Calculated properties

Y2ZnTe4 (Pnma, no. 62); r2SCAN+rVV10; M_tot: 0.00 μB per formula unit
Mn5ZnGa4 (P4/mmm, no. 123); SOGGA11; net magnetic moment: 11.69 μB/formula unit
orthorhombic lanthanum vanadium trioxide; r2SCAN; magnetic moment: 0.00 μB/formula unit
LiZnInF6 (P321, no. 150); r2SCAN; magnetic moment: 0.00 μB per formula unit